formula & symmetry & theory & remark & magnetic moment per formula unit [μB] \\
\hline
MnPt$_{2}$Ga & Fm$\bar{3}$m & LDA & another spin order may be lower & 3.91 \\
Pb$_{3}$OF$_{4}$ & C2 & PBE & - & 0.00 \\